Calculated properties

| Formula | Symmetry | Theory | Result |
|---|---|---|---|
| Ti2Ta2NbNi5 | P4/mmm, no. 123 | SevenNet-0 (machine-learned potential) | unit cell volume (Z = 1) 139.8 Å³; volume per atom 13.98 Å³ |
| Rb2ScGaF6 | Fm-3m, no. 225 | r2SCAN+rVV10 | unit cell volume 704.8 Å³; number of atoms in the cell 40 |